Calculated properties

We ran vdW-DF3-opt2 on tellurium-site selenium in Sc6IrTe2 (P31m) (on 1 of 12 sublattice sites) and found that its density of states within about 0.4 eV of the Fermi energy is 0.987 states/eV per atom.